DFT results

- CoCuF6Mn (space group C2): r2SCAN+U density 4.56 g/cm³, energy above competing phases 58 meV/atom